DFT results

CsPSeS2 (Immm), at a temperature of 300 K by r2SCAN+rVV10 => grain-interior phonon thermal conductivity parallel to a at 100 nm grain size 1.0 W/m-K, lattice thermal conductivity along the b axis within a single 100 nm grain 0.34 W/m-K, κL along c in a single 100 nm grain 0.53 W/m-K
Co2CuSnGe (Pmma) by r2SCAN+rVV10 => modulus of elasticity in shear 80 GPa, modulus of elasticity 206 GPa